Computed values

compound & symmetry & functional & energy above hull [meV/atom] & cohesive energy [eV/atom] & density [g/cm³] & observed \\
\hline
YVO$_{4}$ & P4/nbm, #125 & r²SCAN & 77 & 6.58 & 4.83 & YVO4 (I41/amd): density = 4.22 g/cm³ (298 K) \\